DFT results

1. Co3Rh2Pt2 (C2/m): r2SCAN mean Bader basin volume (Co) 10.3 Å³, mean Bader basin volume (Rh) 14.0 Å³, mean Bader basin volume (Pt) 16.7 Å³
2. AuPt (R-3m): r2SCAN volume 16.3 Å³ per atom
3. AlGaSSe2 (Cc), (010)-oriented surface, 23.0 Å thick film: HSE12s+SOC surface ionization energy 6.63 eV
4. ZrHf5C4 (C2/m): r2SCAN mean Bader basin volume (Hf) 16.2 Å³, mean Bader basin volume (Zr) 11.4 Å³, mean Bader basin volume (C) 14.4 Å³